At the DFT-r2SCAN level, BaSn₅ in Immm shows an absorption of a small sphere in water (400 to 700 nm) of 12 μm²/μm³ and an absorption of a small sphere in water (700 to 1350 nm) of 3.2 μm²/μm³. According to r2SCAN+rVV10, InLa₂NSr in P4/mmm has an absorption of a small sphere in water (400 to 700 nm) of 21 μm²/μm³ and an absorption of a small sphere in water (700 to 1350 nm) of 5.6 μm²/μm³.